formula & space group & case & functional & remark & result \\
\hline
BiP3O9 & C222_1 & - & r2SCAN + spin-orbit coupling & - & spin splitting of the valence band 4 meV; CB spin splitting 22 meV \\
C6H8O4Zn & P-1 & - & r2SCAN+rVV10 & - & mean atoms-in-molecules (AIM) basin volume for Zn 11.0 Å³; mean atoms-in-molecules (AIM) basin volume for H 6.7 Å³; mean atoms-in-molecules (AIM) basin volume for C 7.0 Å³; mean atoms-in-molecules (AIM) basin volume for O 16.0 Å³ \\
413 MAX phase AlTi4N3 & - & - & DFT (r2SCAN) & - & misfit strain for the best symmetry-preserving match to ZnO(0001) 6.0 %; minimum coincidence cell area A_min on ZnO(0001) for misfit up to 2% 145 Å²; in-plane strain for the best simple symmetry-conserving match to (0001)-oriented ZnO 8.6 %; lattice mismatch strain with the ZnO(0001) substrate at the best simple match 8.6 % \\
GdRh3C & Pm-3m & - & DFT (r2SCAN) & - & E_f -0.50 eV atom⁻¹ \\
LaPtIn2 & Cmcm & - & DFT (r2SCAN) & - & color coordinate L* 76; CIE 1976 a* coordinate 2; CIELAB b* 9; C* 9 \\
alpha-Sr3(PO4)2 & R-3m & C on O's site, site 6c at 0 0 0.33 & hybrid DFT (HSE06) & further charges may be stable & E(2−/1−) - E_VBM 4.69 eV; E_CBM - E(2−/1−) 2.75 eV \\
YCo3Zn2 & P6/mmm & - & DFT (r2SCAN) & - & unscreened free-carrier plasma energy ħω_p 4.42 eV; minimum Drude plasma frequency over polarization directions 3.43 eV; lowest bulk plasmon energy 13.78 eV; quasi-static Q_LSPR (−ε1/ε2) at 633 nm 0.19; solar energy absorption of an opaque layer 39 %; visible transmittance T_vis at a film thickness of 10 nm 26 % \\
Ta3FeAl2C & Fd-3m & - & DFT (r2SCAN) & - & magnitude of ms(Fe) with SOC 1.84 μ_B \\